Computed values

* Zr$_3$Cu$_2$Zn$_4$ in No. 66: r²SCAN plasma frequency 3.83 eV, rms Fermi velocity 3.62 ×10⁵ m/s, resistivity times mean free path 12.9 ×10⁻¹⁶ Ω m², lowest plasma frequency 3.03 eV, highest plasma frequency 5.03 eV, resistivity times mean free path along best axis 7.86 ×10⁻¹⁶ Ω m²
* MgHfPt$_2$Sb$_2$ in No. 122, conduction electrons: HSE06 + spin-orbit coupling highest power factor over relaxation time (300 K) 1.5 ×10¹⁰ W/(m K² s), highest power factor over relaxation time (600 K) 7.4 ×10¹⁰ W/(m K² s), highest power factor over relaxation time (900 K) 19 ×10¹⁰ W/(m K² s)
* Ca$_2$CoAl$_4$Ge$_2$ in No. 139: r²SCAN electron phonon coupling lambda 0.26, three lowest branches share of lambda 13 %, superconducting temperature 0.00 K, superconducting temperature anisotropic 0.00 K, Sommerfeld coefficient with phonon enhancement 6.3 mJ/(K² mol of formula units), states of both spins at Fermi level 0.24 per eV per atom
* TiO$_2$ in No. 162: HSE (remark: without LO-TO splitting) highest zone-center phonon 782 cm-1 [experimental value: TiO2 (rutile, P42/mnm): highest zone-centre phonon = 826 cm⁻¹ (single crystal, B2g mode)]